compound & symmetry & case & theory & remark & defect formation energy [eV] \\
\hline
Zr2Cu2GeSiSb2 & P-4m2 & neutral Cu-on-Si antisite, 32-atom cell, from the pure elements & LDA & doubtful: it includes the strain energy of another functional's geometry & 1.03 \\
Ga27As26N & P1, triclinic & neutral missing Ga atom, at the Ga-rich extreme & r²SCAN & - & 3.40 \\
ScZr4N5 & I4/m, tetragonal & neutral missing Zr atom, at the Zr-rich extreme & r²SCAN & - & 2.99 \\
Au9Ag2Sn & P4/mmm & neutral C interstitial, 24-atom cell, from the pure elements & vdW-DF3-opt1 & doubtful: it includes the strain energy of another functional's geometry & 3.79 \\